Computed values

Task: estimate the hybrid DFT (HSE06) result for HfMo₂O₁₀Ti in P-1.
Answer: cell volume 225.9 Å³ and number of formula units Z 1

Q: What does r2SCAN+rVV10 give for 2H-tantalum ditelluride?
A: The unit-cell volume (6 atoms) is 165.6 Å³.

Task: estimate the PET-OMat-S (machine-learned potential) result for CoMn in C2/m.
Answer: unit cell volume 183.4 Å³, number of formula units Z 8 and volume per atom 11.47 Å³

Q: What does PET-MAD-S 1.6+D3(BJ) (machine-learned potential) give for InN₄ScY₂ in I-4m2?
A: The unit cell volume is 212.1 Å³ and the number of formula units Z is 2.

Task: estimate the DFT-PBEsol result for O₆PbSr₂Zr in P4/mmm.
Answer: unit-cell volume (Z = 1) 145.8 Å³

Task: estimate the r2SCAN+rVV10 result for InSe₄Ta₂ in Imm2.
Answer: volume of the unit cell 340.9 Å³ and number of formula units Z 2

Task: estimate the DFT-PBE result for SbFeO3 in R3m.
Answer: cell volume (hexagonal axes) 202.1 Å³ and number of formula units Z 3

Task: estimate the PET-OMAD-S (machine-learned potential) result for L12 In₃Sc.
Answer: unit-cell volume 87.97 Å³ and number of formula units Z 1

Task: estimate the DFT-PBE result for Cs2CdHgCl6 in Fm-3m.
Answer: cell volume (40 atoms) 1237 Å³ and volume per atom 30.93 Å³

Q: What does DFT (LDA) give for Al₂Mn₃Nb in P4/mmm?
A: The volume of the unit cell (6 atoms) is 76.02 Å³.

Q: What does DFT (r2SCAN) give for ordered Ga₁.₅Al₀.₅S₃ in R3?
A: The conventional cell volume (hexagonal axes) is 537.5 Å³ and the number of atoms in the cell is 30.

Q: What does DFT-PBEsol give for Cd₂H₈PdPt in C2/m?
A: The unit-cell volume is 227.3 Å³, the number of atoms in the cell is 24 and the volume per atom is 9.473 Å³.

Task: estimate the DFT (r2SCAN) result for Sr11Sb10 in Immm.
Answer: cell volume V 2907 Å³ and number of atoms in the cell 84

Task: estimate the DFT (r2SCAN) result for CSnV₂ in Ama2.
Answer: unit cell volume (Z = 4) 257.3 Å³

Task: estimate the DFT (r2SCAN) result for Hg₇MnO₂ in C2/m.
Answer: cell volume 820.0 Å³ and number of atoms in the cell 40

Q: What does PBE+D3 give for ordered In₀.₈Ga₀.₂P₀.₆As₀.₄ in R3m?
A: The volume of the conventional unit cell (hexagonal axes, 30 atoms) is 794.1 Å³.

Q: What does PET-OMat-S (machine-learned potential) give for Al₂In₅N₅Sb₂ in R3m?
A: The conventional cell volume (hexagonal axes) is 791.3 Å³ and the number of formula units Z is 3.

Task: estimate the DFT (r2SCAN) result for HgRhF6 in R-3.
Answer: unit cell volume (hexagonal axes) 335.8 Å³, number of atoms in the cell 24 and volume per atom 13.99 Å³

Task: estimate the DFT-PBEsol result for Ga₂InP₃ in Cmc2₁.
Answer: unit cell volume (Z = 4) 520.5 Å³

Q: What does TM give for ordered Zr₂In₀.₅Al₀.₅ in P-6m2?
A: The volume of the conventional unit cell is 127.0 Å³ and the number of atoms in the cell is 6.

Task: estimate the DFT-PBEsol result for CdMg₂Sc₆Zn₃ in Cmmm.
Answer: volume of the unit cell 479.3 Å³ and number of atoms in the cell 24

Q: What does LAK give for GaSi in I-4m2?
A: The unit-cell volume is 68.04 Å³, the number of formula units Z is 2 and the volume per atom is 17.01 Å³.

Q: What does DFT (r2SCAN) give for Cu₄MgNb₂Te₈ in I-4m2?
A: The cell volume is 911.7 Å³ and the number of atoms in the cell is 30.

Q: What does MACE-MPA-0 (machine-learned potential) give for rutile lead dioxide?
A: The cell volume is 89.19 Å³, the number of atoms in the cell is 6 and the volume per atom is 14.87 Å³.

Task: estimate the r2SCAN+rVV10 result for Bi₃Mg₄ in P-3m1.
Answer: volume of the conventional unit cell (14 atoms) 402.6 Å³

Task: estimate the r2SCAN+rVV10 result for BCKN in Ima2.
Answer: conventional cell volume 573.8 Å³ and number of formula units Z 8

Q: What does DFT-PBEsol give for Mg₃Te₄Zn in P-43m?
A: The unit cell volume is 256.1 Å³ and the number of formula units Z is 1.

Task: estimate the rev-vdW-DF2 result for Ti3Sn4Ge2F24 in P21/c.
Answer: cell volume (66 atoms) 977.5 Å³

Q: What does DFT (r2SCAN) give for Au₄Cd₄InSn₃ in P-43m?
A: The cell volume V (12 atoms) is 281.3 Å³.

Q: What does DFT-PBEsol give for TiSiO4 in P-421m?
A: The volume of the conventional unit cell is 109.0 Å³ and the number of atoms in the cell is 12.

Q: What does DFT-PBE give for AsGa₆ in R-3m?
A: The unit cell volume (hexagonal axes, 42 atoms) is 1014 Å³ and the volume per atom is 24.14 Å³.

Task: estimate the DFT (r2SCAN) result for Cu₆O₈Ta in I422.
Answer: unit-cell volume (Z = 2) 381.0 Å³ and volume per atom 12.70 Å³